Within r2SCAN+DMFT at 600 K with no U on the anions, paramagnetic, Sr4Ti3TaO12 (space group Im-3m) (double counting: following, bands: r2scan, kelvin: 600, wavelength: 5000) is found to have a lowest plasmon energy ħω_p from DMFT (highest-conductivity or averaged polarization) of 1.20 eV.